MnRuV4 in P4/mmm was studied in r2SCAN, where its worst-axis ρ_0λ equals 42.9 ×10⁻¹⁶ Ω m².

AgCl8Li2Pt in P-1 was studied in r2SCAN, where its energy above the hull (EAH) equals 56 meV per atom, its cohesive energy per atom equals 2.90 eV/atom, its mass density equals 3.52 g/cm³ and its heat of formation with spin-orbit effects included equals -1.069 eV/atom.

Within r2SCAN+rVV10 with HSE06 band edges, BaBiO3(10-1) on top of Ba2BiSbO6(10-14) is found to have a valence-band offset (film minus the substrate) of 0.403 eV and a conduction-band offset (film minus the substrate) of -1.71 eV.

Within MACE-MPA-0 (machine-learned potential), CdS2Se2Sn3 in R-3m is found to have a shear modulus (VRH average) of 16.80 GPa, a VRH-averaged elastic modulus E of 45.80 GPa, a C11 of 70.19 GPa, a C12 of 45.73 GPa, a C13 of 47.50 GPa and a C33 of 81.59 GPa.

Within HSE06 + spin-orbit coupling, electron carriers in B2CaO8Si2 in P-1 is found to have a max. power factor/τ (Seebeck magnitude ≥ 100 μV/K, T = 300 K) of 4.7 ×10¹⁰ W/(m K² s).

Within r2SCAN+rVV10 with HSE06 band edges, a film of Ta2N(0001) on LaBr3(10-10) (remark: this method failed a lab check: a barrier's change between two metals on one substrate) is found to have an electron Schottky barrier of 1.53 eV and a hole Schottky barrier of 2.87 eV.

Within r2SCAN+rVV10 with HSE06 band edges, a Te(Cd) center in wurtzite CdTe in P6_3mc is found to have a (2-/-) level relative to the valence band maximum of 1.40 eV and a (2-/-) level's depth below the conduction band minimum of 0.21 eV.

Within HSE06 + spin-orbit coupling, InPb8Rb5 in R-3m is found to have an intrinsic electrical conductivity divided by the relaxation time at 300 K of 0.00036 ×10¹⁸ per Ω m s, an intrinsic electrical conductivity divided by the relaxation time at 600 K of 0.13 ×10¹⁸ per Ω m s and an intrinsic electrical conductivity divided by the relaxation time at 900 K of 1.1 ×10¹⁸ per Ω m s.

ordered Mg0.8Zn0.2Pt3 in P4/mmm was studied in r2SCAN, where its elastic stiffness constant C11 equals 284 GPa, its elastic stiffness constant C12 equals 173 GPa, its elastic stiffness constant C13 equals 174 GPa, its elastic stiffness constant C33 equals 287 GPa, its elastic stiffness constant C44 equals 111 GPa and its elastic stiffness constant C66 equals 110 GPa.

Within r2SCAN+rVV10 with HSE06 band edges, ZnSe(110) on top of Ag2GeO3(001) is found to have a valence-band offset (film minus the substrate) of -0.11 eV and a conduction-band offset (film minus the substrate) of 0.99 eV.

AuCs2CuTe2 in C2/m was studied in PET-OMat-S+D3(BJ) (machine-learned potential), where its volume equals 41.6 Å3/atom.

La2Co2Te in P63/mmc was studied in r2SCAN (remark: metallic, and in good metals electrons carry most of the heat), where its B/G ratio equals 2.32, its compressional wave velocity equals 3.99 km/s, its shear wave velocity equals 2.09 km/s, its average elastic wave velocity v_m equals 2.34 km/s, its Debye characteristic temperature equals 236 K and its minimum lattice thermal conductivity equals 0.52 W/m·K.